Simulation summary

CuPSe (Pmn21) | PBEsol+DMFT | largest lasting moment of a d shell in the paramagnet 0.008 μB | largest instantaneous moment of a d shell 0.482 μB | mass enhancement of the quasiparticles 1.007
TiMnSb(001) surface (P4/nmm), 6.0-Å-thick slab | PBEsol+DMFT | largest lasting moment of a d shell in the paramagnet 0.249 μB | largest instantaneous moment of a d shell 1.976 μB | mass enhancement of the quasiparticles 1.324
LiMnSbO (Pmma) | PBEsol+DMFT | largest lasting moment of a d shell in the paramagnet 3.847 μB | largest instantaneous moment of a d shell 3.996 μB
TiMnRh2 (P4/mmm), on the lattice of TiMnCo2 | PBEsol+DMFT | largest lasting moment of a d shell in the paramagnet 3.446 μB | largest instantaneous moment of a d shell 3.624 μB
TiTaNbC3 (P-3m1) | PBEsol+DMFT | largest lasting moment of a d shell in the paramagnet 0.049 μB | largest instantaneous moment of a d shell 1.652 μB | mass enhancement of the quasiparticles 1.043
Co7Al (Fm-3m) | PBEsol+DMFT | largest lasting moment of a d shell in the paramagnet 0.718 μB | largest instantaneous moment of a d shell 1.640 μB | mass enhancement of the quasiparticles 2.085
Pt7Ni (Fm-3m) | PBEsol+DMFT | largest lasting moment of a d shell in the paramagnet 0.800 μB | largest instantaneous moment of a d shell 1.054 μB
A15 Mo3Pt (Pm-3n), at 20 GPa | PBEsol+DMFT | largest lasting moment of a d shell in the paramagnet 0.128 μB | largest instantaneous moment of a d shell 1.760 μB | mass enhancement of the quasiparticles 1.108
Rh3CoGa2 (P2/m) | PBEsol+DMFT | largest lasting moment of a d shell in the paramagnet 1.929 μB | largest instantaneous moment of a d shell 2.055 μB
VTiSiGe3 (C2) | PBEsol+DMFT | largest lasting moment of a d shell in the paramagnet 0.231 μB | largest instantaneous moment of a d shell 1.896 μB | mass enhancement of the quasiparticles 1.202